Computed values

Q: What does r2SCAN+rVV10 give for Rb₂BeTiSe₄ (Fddd)?
A: The cell volume is 1888 Å³, the number of atoms in the cell is 64 and the volume per atom is 29.50 Å³.

Task: estimate the r2SCAN+D4 result for Mg₂In₂Se₅ (P3̄m1).
Answer: cell volume 230.9 Å³, number of formula units Z 1 and volume per atom 25.66 Å³

Task: estimate the PBEsol result for CuAgIn₂Se₄ (I4̄).
Answer: cell volume (Z = 2) 410.0 Å³

Task: estimate the PET-OMAD-S (machine-learned potential) result for In₃GaN₃As (P3m1).
Answer: cell volume (Z = 1) 135.6 Å³ and volume per atom 16.95 Å³

Task: estimate the PBE result for BaBe₃O₄ (P6̄2c).
Answer: cell volume (16 atoms) 177.6 Å³ and volume per atom 11.10 Å³

Task: estimate the r2SCAN+rVV10 result for lanthanum diiodide (I4/mmm).
Answer: cell volume 216.7 Å³ and number of formula units Z 2

Q: What does optB86b-vdW give for Ba₂PtCu (R3m)?
A: The cell volume (hexagonal axes) is 422.9 Å³, the number of atoms in the cell is 12 and the volume per atom is 35.24 Å³.

Task: estimate the PET-OMAD-S (machine-learned potential) result for MgHfPt₂ (Fm3̄m).
Answer: cell volume (Z = 4) 268.1 Å³

Task: estimate the PET-OMat-S (machine-learned potential) result for BaZrS3 (P63/mmc).
Answer: cell volume 259.9 Å³, number of formula units Z 2 and volume per atom 25.99 Å³

Task: estimate the r²SCAN result for Mo₂Mn₄Zn₃Al₂B₂ (Cmmm).
Answer: cell volume 337.0 Å³, number of atoms in the cell 26 and volume per atom 12.96 Å³

Q: What does r2SCAN+rVV10 give for Rb₃Pr₃P₄S₁₆ (P1̄)?
A: The cell volume is 1382 Å³, the number of formula units Z is 2 and the volume per atom is 26.58 Å³.

Q: What does SevenNet-l3i5 (machine-learned potential) give for SnS2 (Fd-3m)?
A: The cell volume is 1171 Å³, the number of formula units Z is 16 and the volume per atom is 24.40 Å³.